Calculated properties

Q: What does r2SCAN give for Zr$_4$Co (I4/m)?
A: The J$_s$ is 0.15 T and the P(E$_F$) is 7 %.

Q: What does r2SCAN give for Ti$_3$CrNi$_{12}$ (P4/mmm)?
A: The J$_s$ is 0.17 T and the P(E$_F$) is 88 %.

Task: estimate the r2SCAN+rVV10 result for KZnRuCl$_6$ (P312).
Answer: J$_s$ 0.051 T

Task: estimate the r2SCAN+U result for ZnPuF6·3H2O (P-1).
Answer: J$_s$ 0.28 T

Task: estimate the r2SCAN result for Sc2Mn2GeSiC (Cm).
Answer: J$_s$ 0.035 T and P(E$_F$) 14 %

Task: estimate the r2SCAN+rVV10 result for NaBa$_2$CeS$_4$ (P2/m).
Answer: J$_s$ 0.051 T

Q: What does r2SCAN give for CoRhPd (I4mm)?
A: The J$_s$ is 1.00 T and the P(E$_F$) is -52 %.

Q: What does r2SCAN give for Ba$_8$Ge$_2$P (C2/m)?
A: The J$_s$ is 0.049 T and the P(E$_F$) is 12 %.

Task: estimate the r2SCAN+U result for KBa$_4$Np$_3$O$_{12}$ (R-3).
Answer: J$_s$ 0.20 T

Task: estimate the r2SCAN+U result for NpBrCl2 (Cc).
Answer: J$_s$ 0.33 T

Task: estimate the r2SCAN+rVV10 result for PtInF$_6$ (C2/m).
Answer: J$_s$ 0.11 T

Task: estimate the r2SCAN result for Mn$_2$FePt$_9$ (P4/mmm).
Answer: J$_s$ 0.93 T and P(E$_F$) 27 %

Q: What does r2SCAN give for Co4InS8 (F-43m)?
A: The J$_s$ is 0.048 T and the P(E$_F$) is -54 %.

Task: estimate the r2SCAN+U result for Eu$_2$MgNpO$_6$ (C2/m).
Answer: J$_s$ 1.29 T and P(E$_F$) 100 %

Q: What does r2SCAN give for Rb$_2$Pu(BO$_3$)$_2$ (R-3m)?
A: The J$_s$ is 0.28 T.

Q: What does r2SCAN+U give for CaCoGeO$_4$ (Pnma)?
A: The J$_s$ is 0.39 T.